Computed values

La6Co2Ir in No. 162 was studied in r2SCAN+rVV10, where its convex hull distance ΔE_hull equals 118 meV/atom, its cohesive energy equals 4.91 eV atom⁻¹, its density of states at the Fermi level equals 0.82 per eV per atom, its Sommerfeld constant without mass enhancement equals 17.37 mJ/(mol K²), its crystallographic density Dx equals 6.64 g/cm^3 and its E_form (SOC) equals -0.123 eV atom⁻¹.

Within r²SCAN, GaAl2P2Sb in No. 44 is found to have a lowest ω_opt(Γ) (< 0 if imaginary) of 80.49 cm-1, an average linear thermal expansion coefficient at 300 K of 4.070 10⁻⁶/K, an average Grüneisen parameter at 300 K of 0.589, a heat capacity at 300 K under constant pressure of 130.80 J/(mol K) and a standard entropy at 298.15 K of 158.64 J/(mol K).

Within PET-OMAD-S (machine-learned potential), MgSnPSb in No. 24 is found to have a lowest ω_opt(Γ) (< 0 if imaginary) of 56.52 cm-1, an average linear thermal expansion coefficient at 300 K of 0.098 10⁻⁶/K, an average Grüneisen parameter at 300 K of 0.010, a heat capacity at 300 K under constant pressure of 92.56 J/(mol K) and a standard entropy at 298.15 K of 143.44 J/(mol K).

Within PBEsol+DMFT, C10H12Br2CuN4O2 in P-1 (at 1 GPa) is found to have an electronic heat capacity coefficient of 18.60 mJ/(mol K²).